First-principles data

Calculations on tetragonal Li2AgSn2 (I41/amd, No. 141) with DFT (r2SCAN) yield a high-energy cut-off of the phonon spectrum of 40 meV.
Calculations on B2 LuCd with DFT (r2SCAN) yield a high-energy cut-off of the phonon spectrum of 16 meV.
With DFT (r2SCAN), we obtain for rhombohedral Rh3Tl2S2 (R-3m, No. 166) a high-energy cut-off of the phonon spectrum of 50 meV.
Calculations on hexagonal Zr5CuBi3 (P63/mcm, No. 193) with DFT (r2SCAN) yield a high-energy cut-off of the phonon spectrum of 30 meV.
With PBEsol on HSE06 bands, we obtain for mobile electrons in GaN a high-energy cut-off of the phonon spectrum of 92 meV.